{"formula": "PtAuAs2", "sg": "P-3m1", "xc": "HSE06", "volume of the unit cell [Å³]": 76.28, "number of atoms in the cell": 4, "volume per atom [Å³]": 19.07}
{"formula": "Hf2SiGeO8", "sg": "#71", "xc": "SevenNet-l3i5 (machine-learned potential)", "volume of the unit cell [Å³]": 258.3, "number of formula units Z": 2, "volume per atom [Å³]": 10.76}
{"formula": "Ni3AuAl", "sg": "P213", "xc": "PBE", "volume of the unit cell [Å³]": 263.2, "number of atoms in the cell": 20}
{"formula": "Er2(SO4)3", "sg": "Pbcn", "xc": "HSE06", "volume of the unit cell [Å³]": 1091, "number of atoms in the cell": 68, "volume per atom [Å³]": 16.04}
{"formula": "alpha-PbO2-type germanium dioxide", "xc": "SevenNet-0 (machine-learned potential)", "volume of the unit cell (Z = 4) [Å³]": 114.1}
{"formula": "TiCu2P2", "sg": "P-3m1", "xc": "r2SCAN", "volume of the unit cell (Z = 1) [Å³]": 71.25, "volume per atom [Å³]": 14.25}
{"formula": "C3IN", "sg": "#11", "xc": "HSE06+D3", "volume of the unit cell [Å³]": 231.2, "number of atoms in the cell": 10, "volume per atom [Å³]": 23.12}
{"formula": "WC-type molybdenum phosphide", "xc": "SCAN+rVV10", "volume of the unit cell (2 atoms) [Å³]": 28.53}
{"formula": "Sn2ReZrS8", "sg": "#12", "xc": "HSE12s+SOC", "volume of the unit cell [Å³]": 549.0, "number of formula units Z": 2}
{"formula": "AlRbCs2F6", "sg": "#225", "xc": "PBEsol", "volume of the unit cell (Z = 4) [Å³]": 729.1}
{"formula": "SnMg2SiSb4", "sg": "#82", "xc": "rev-vdW-DF2", "volume of the unit cell (16 atoms) [Å³]": 525.4}
{"formula": "ScB12", "sg": "Fm-3m", "xc": "RPBE", "volume of the unit cell (Z = 4) [Å³]": 408.1}